## GdPt [Pnma]
BEEF-vdW results
volume of the unit cell (Z = 4): 188.2 Å³